DFT results

- Ti2GaSi (space group Amm2, #38): r²SCAN average atomic basin volume of titanium from Bader analysis 11.2 Å^3, average atomic basin volume of gallium from Bader analysis 19.1 Å^3, average atomic basin volume of silicon from Bader analysis 20.7 Å^3
- Cs2BaCd2O4 (space group C2/m, #12): r²SCAN average atomic basin volume of cesium from Bader analysis 36.0 Å^3, average atomic basin volume of barium from Bader analysis 24.2 Å^3, average atomic basin volume of cadmium from Bader analysis 20.3 Å^3, average atomic basin volume of oxygen from Bader analysis 16.6 Å^3